DFT results

formula  space group  theory  remark  result
MgFe2O2(BO3)  Pbam  r²SCAN+U  -  volume of the unit cell (36 atoms) 351.7 Å³
trigonal Sn<sub>3</sub>C<sub>3</sub>Si<sub>2</sub>  P3m1  PET-OMAD-S (machine-learned potential)  doubtful: it relaxed to a cell whose proportions differ from the given one's by over 8%  volume of the unit cell 131.3 Å³; number of formula units Z 1; volume per atom 16.41 Å³
AlInGa4P2As4  C222  PET-OMat-S+D3(BJ) (machine-learned potential)  -  volume of the unit cell (24 atoms) 546.8 Å³
tetragonal Cu<sub>3</sub>AsS<sub>4</sub>  I-42m  DFT (PBEsol)  -  volume of the unit cell (16 atoms) 285.1 Å³; volume per atom 17.82 Å³
R8 Si  R-3  DFT-LDA  -  volume of the unit cell (hexagonal axes) 418.3 Å³; number of atoms in the cell 24; volume per atom 17.43 Å³
N-Nb2O5  C2/m  r2SCAN meta-GGA  -  volume of the unit cell 1584 Å³; number of formula units Z 16
tetragonal YGaAl<sub>2</sub>N<sub>4</sub>  P-42m  PET-OMAD-S (machine-learned potential)  -  volume of the unit cell 99.19 Å³; number of formula units Z 1
orthorhombic Mg<sub>3</sub>ZrTi<sub>2</sub>Pd<sub>6</sub>  Immm  PET-OMAD-S (machine-learned potential)  -  volume of the unit cell (24 atoms) 381.2 Å³; volume per atom 15.89 Å³
trigonal CdZnO<sub>2</sub>  P3m1  DFT (PBEsol)  -  volume of the unit cell 55.51 Å³; number of formula units Z 1
ceria (CeO2)  Fm-3m  DFT (PBE)  -  volume of the unit cell (Z = 4) 165.8 Å³
tetragonal Cu<sub>5</sub>Al<sub>4</sub>  I4/mmm  r2SCAN meta-GGA  -  volume of the unit cell 231.7 Å³; number of atoms in the cell 18; volume per atom 12.87 Å³
hexagonal TlNbSe<sub>2</sub>  P-6m2  r²SCAN+rVV10  -  volume of the unit cell 98.48 Å³; number of atoms in the cell 4
hexagonal ZrW<sub>2</sub>AlC<sub>2</sub>  P6<sub>3</sub>/mmc  BEEF-vdW  -  volume of the unit cell (12 atoms) 158.5 Å³
cubic Ba<sub>4</sub>Cu<sub>3</sub>ZrO<sub>9</sub>  Pm-3n  r2SCAN meta-GGA  -  volume of the unit cell (34 atoms) 511.4 Å³
monoclinic Pb<sub>2</sub>Hf<sub>2</sub>ZrO<sub>8</sub>  C2/m  MACE-MPA-0 (machine-learned potential)  -  volume of the unit cell 418.9 Å³; number of atoms in the cell 26
AgCuCl6  R-3  GFN1-xTB (tight binding)  -  volume of the unit cell (hexagonal axes) 624.1 Å³; number of atoms in the cell 24
wurtzite CdTe  P6<sub>3</sub>mc  MACE-MPA-0+D3(BJ) (machine-learned potential)  -  volume of the unit cell 140.6 Å³; number of atoms in the cell 4
tetragonal KHF<sub>2</sub>  I4/mcm  PET-OMAD-S (machine-learned potential)  -  volume of the unit cell (Z = 4) 213.7 Å³
trigonal POF<sub>3</sub>  P-3m1  r²SCAN+rVV10  -  volume of the unit cell (10 atoms) 139.3 Å³
trigonal AlBNSb  P3m1  PET-MAD-S 1.6 (machine-learned potential)  -  volume of the unit cell 179.8 Å³; number of formula units Z 3
monoclinic RbKBiO<sub>3</sub>  C2/c  r2SCAN meta-GGA  -  volume of the unit cell 503.0 Å³; number of formula units Z 4; volume per atom 20.96 Å³
trigonal GeSSe  P3m1  CHGNet 0.3.0+D3(BJ) (machine-learned potential)  -  volume of the unit cell (Z = 1) 61.46 Å³
triclinic NbI<sub>2</sub>Cl<sub>3</sub>  P-1  r²SCAN+rVV10  -  volume of the unit cell 376.9 Å³; number of formula units Z 2
tetragonal LuNi<sub>2</sub>B<sub>2</sub>C  I4/mmm  PET-OMat-S (machine-learned potential)  -  volume of the unit cell 126.3 Å³; number of atoms in the cell 12